Computed values

Task: estimate the GGA-PBEsol result for AgCuTiZr (space group P4mm).
Answer: DOS within ~0.4 eV of EF 0.610 states/eV per atom, highest zone-center phonon frequency of the computed cell 271.5 cm^-1 and formation energy referenced to the P4mm phases of Ti2AgCu and Zr2AgCu 14.81 meV atom⁻¹

Task: estimate the GGA-PBEsol result for Co2PtTi (space group P4_2/mmc).
Answer: DOS within ~0.4 eV of EF 0.964 states/eV per atom, spin polarisation near the Fermi level -38.13 % and maximum spin magnetic moment on a single atom 0.955 μ_B

Q: What does r2SCAN+SOC give for Hg replacing Ga (HgGa) in L12 Fe3Ga (space group Pm-3m) (25% Hg)?
A: The DOS within ~0.4 eV of EF is 0.602 states/eV per atom, the M_tot per cell is 30.21 μ_B, the maximum spin magnetic moment on a single atom is 2.640 μ_B and the largest absolute orbital contribution to an atom's magnetic moment is 0.050 μ_B.

Q: What does r2SCAN meta-GGA give for Fe replacing Ni (FeNi) (site 2 of 2) in Cu15Ni4Rh (space group P4/mmm) (12.5% Fe)?
A: The DOS within ~0.4 eV of EF is 0.682 states/eV per atom, the spin polarisation near the Fermi level is -13.37 %, the M_tot per cell is 3.601 μ_B and the maximum spin magnetic moment on a single atom is 3.161 μ_B.

Task: estimate the HSE12s result for CuIn4O7 (space group C2/m) (at 4 GPa).
Answer: DOS within ~0.4 eV of EF 0.065 states/eV per atom

Q: What does GGA-PBEsol give for neutral In on the Te site (InTe) in In2Te (space group P-3m1) (54-atom cell)?
A: The DOS within ~0.4 eV of EF is 0.345 states/eV per atom.

Q: What does r2SCAN+SOC give for YLu (space group P-3m1) (4 + 4 superlattice)?
A: The DOS within ~0.4 eV of EF is 1.554 states/eV per atom.

Task: estimate the GGA-PBEsol result for neutral W on the In site (WIn) in InTi2W (space group P4/mmm) (32-atom cell).
Answer: DOS within ~0.4 eV of EF 0.744 states/eV per atom

Task: estimate the GGA-PBEsol result for In replacing Al (InAl) in Al12Re (space group Im-3) (8.33% In).
Answer: DOS within ~0.4 eV of EF 0.256 states/eV per atom

Q: What does GGA-PBEsol give for a neutral missing Hf atom (VHf) (11-fold site) in Hf6NbSn2 (space group P31m) (27-atom cell)?
A: The DOS within ~0.4 eV of EF is 0.863 states/eV per atom.

Q: What does SG4 give for Hf replacing Y (HfY) (next to 4 Al and 4 Zn) in Al3Y4Zn (space group P4/mmm) (25% Hf)?
A: The DOS within ~0.4 eV of EF is 0.542 states/eV per atom.

Task: estimate the r2SCAN-L result for B2MnW2 (space group P4/mbm) (remark: not the ground state).
Answer: DOS within ~0.4 eV of EF 0.409 states/eV per atom, spin polarisation near the Fermi level 1.34 % and maximum spin magnetic moment on a single atom 2.071 μ_B

Task: estimate the optB86b-vdW result for InMg9Sn2 (space group P4/mmm) (remark: doubtful).
Answer: DOS within ~0.4 eV of EF 0.363 states/eV per atom

Task: estimate the rev-vdW-DF2 result for MgTaPd6 (space group P4/mmm).
Answer: DOS within ~0.4 eV of EF 0.537 states/eV per atom

Q: What does HSE06 hybrid DFT give for ordered Ta2.5Nb2.5W (space group C2/m)?
A: The DOS within ~0.4 eV of EF is 0.941 states/eV per atom.

Q: What does r2SCAN+SOC give for Zn substituting for Si (9-fold site) in ScRh3Si7 (space group R-3c) (1 in 28)?
A: The DOS within ~0.4 eV of EF is 0.136 states/eV per atom.

Task: estimate the DFT-LDA result for ordered Mn3Al9.5Ga0.5 (space group Cm).
Answer: DOS within ~0.4 eV of EF 0.536 states/eV per atom, spin polarisation near the Fermi level -2.33 % and maximum spin magnetic moment on a single atom 1.579 μ_B

Q: What does HSE12s give for La replacing Nb (LaNb) in Nb3S4 (space group P6_3/m) (16.7% La)?
A: The DOS within ~0.4 eV of EF is 0.270 states/eV per atom.

As measured, FeSn2 (C16 (CuAl2 type), I4/mcm) has an ordered moment of 1.64 μB (for Fe, 5 K).
Task: estimate the GGA-PBEsol result for iron distannide (space group Fmmm).
Answer: DOS within ~0.4 eV of EF 0.546 states/eV per atom and maximum spin magnetic moment on a single atom 1.661 μ_B

Q: What does GGA-PBEsol give for Au2CuNb3Zn6 (space group Cmmm)?
A: The DOS within ~0.4 eV of EF is 0.405 states/eV per atom.

Q: What does DFT-LDA give for neutral Sc on the Ga site (ScGa) (next to 2 Co, 7 Ga and 2 Sc) in CoGa10NiSc2 (space group P4/mmm) (28-atom cell)?
A: The DOS within ~0.4 eV of EF is 0.374 states/eV per atom.

Task: estimate the OFR2 result for Al7Ca3Mg2 (space group C2/m).
Answer: DOS within ~0.4 eV of EF 0.412 states/eV per atom

Q: What does SCAN+rVV10 give for the neutral Al self-interstitial (Al_i) in Al3Ir2 (space group P-3m1) (45-atom cell)?
A: The DOS within ~0.4 eV of EF is 0.455 states/eV per atom.

Q: What does HSE06 hybrid DFT give for a neutral missing Al atom (VAl) in C15 ytterbium dialuminide (24-atom cell)?
A: The DOS within ~0.4 eV of EF is 0.436 states/eV per atom.